Sn(SCN)2 (#2) | r²SCAN+rVV10 | effective hole mass along a direction 2 degrees from the crystallographic b axis 0.44 m_0 | hole mass 26° off [101] 3.3 m_0 | hole mass 18° off [10−1] 4.7 m_0
Sc2SiTe5 (#2), non-spin-polarized | r²SCAN+rVV10 | ρ 5.15 g cm⁻³ | cohesive energy 4.15 eV atom⁻¹